Calculated properties

crystal, symmetry, case, method, average of the two in-plane principal stresses (tension taken as positive) [GPa]
SnSi3O8, C2, +4.5% biaxial strain in the (001) plane, MACE-MPA-0+D3(BJ) (machine-learned potential), 0.900